r2SCAN+rVV10 run on Ge31NbTe8Se24 (space group R3m) finished: magnetic moment = 0.00 μB per formula unit
TPSS run on Co2CrSi (space group Fm-3m) finished: net moment m per formula unit = 4.0 μB
DFT (r2SCAN) run on Ti2RuO (space group P4/mmm) finished: total spin moment = 0.00 μB per formula unit
DFT (PBEsol) run on Li₂CoGeO₄ (space group #10) (remark: another spin order may be lower) finished: net moment = 3.00 μB/formula unit
DFT (r2SCAN) run on BaBr₆ (space group #15) finished: magnetic moment = 0.00 μB per formula unit
HISS run on FePt₃Cu₄ (space group #2) (remark: another spin order may be lower) finished: net magnetic moment = 3.45 μB per formula unit
DFT (PBE) run on Ta₂Ni₂BP (space group #11) finished: net magnetic moment = 0.00 μB/formula unit
rev-vdW-DF2 run on SrSbSe₂F (space group #129) finished: net moment = 0.00 μB/formula unit
DFT (r2SCAN) run on Sr₃Ga₄ (space group #71) finished: net moment per formula unit = 0.00 μB
r2SCAN+rVV10 run on SnMo₂O₈ (space group #163) finished: net magnetic moment = 0.00 μB/formula unit
DFT (r2SCAN) run on MnSiTe₃ (space group #12) finished: total spin moment = 4.0 μB per formula unit
DFT (r2SCAN) run on LaBe2C2 (space group P4/mbm) finished: total spin moment = 0.00 μB/formula unit
r2SCAN+rVV10 run on Sc₇Ge₂Te₂ (space group #44) finished: magnetic moment = 0.00 μB/formula unit
HSE06+D3 run on Cu₂BeGeTe₄ (space group #82) finished: total spin moment = 0.00 μB per formula unit
DFT (PBE) run on elpasolite-type Cs₂KAgF₆ finished: total magnetic moment = 0.00 μB/formula unit
DFT (r2SCAN) run on tetragonal CrB (remark: the magnetic order is undecided) finished: net magnetic moment = 0.00 μB/formula unit
hybrid DFT (HSE06) run on Bi2TiO5 (space group Cmc21) finished: net moment m per formula unit = 0.00 μB
MS0 run on Cu3Au-type Ni₃In finished: magnetic moment = 1.13 μB per formula unit
DFT (PBEsol) run on Ca₅PtSi₂ (space group #140) finished: net magnetic moment = 0.00 μB per formula unit
r2SCAN+U run on FeRh2IrO8 (space group Cmmm) finished: total spin moment = 0.00 μB per formula unit
DFT (r2SCAN) run on SrRu₂O₈ (space group #148) finished: magnetic moment = 2.00 μB per formula unit
DFT (r2SCAN) run on Mg₂IrPt₂Zn (space group #123) finished: magnetic moment per formula unit = 0.00 μB
r2SCAN+rVV10 run on Rh₂Ge₃Te₃ (space group #9) finished: total magnetic moment = 0.00 μB per formula unit
hybrid DFT (HSE06) run on CrCo₂In (space group #139) (remark: another spin order may be lower) finished: net magnetic moment = 7.42 μB/formula unit
DFT (PBEsol) run on Hf₂TiCrN₄ (space group #25) (remark: doubtful: the k-mesh, or the interpolation on it, may be too coarse; another spin order may be lower) finished: total magnetic moment = 1.96 μB/formula unit
r2SCAN+U run on Cu₂MnGeO₄ (space group #21) finished: net moment = 0.00 μB/formula unit
DFT (r2SCAN) run on LiNbN₂ (space group #11) finished: total magnetic moment = 0.00 μB per formula unit
DFT (r2SCAN) run on ScCoSi (space group #129) (remark: the magnetic order is undecided) finished: total magnetic moment = 0.00 μB/formula unit
r2SCAN+rVV10 run on Bi₂SeS₂ (space group #62) finished: total spin moment per formula unit = 0.00 μB
r2SCAN+rVV10 run on YGa₃Te₆ (space group #163) finished: magnetic moment = 0.00 μB/formula unit
DFT (PBE) run on YTa2Si2 (space group P4/mbm) finished: net moment m per formula unit = 0.00 μB
OFR2 run on Ba₃Ni₂O₆ (space group #139) (remark: other calculations of this phase find no net moment) finished: net moment per formula unit = 1.96 μB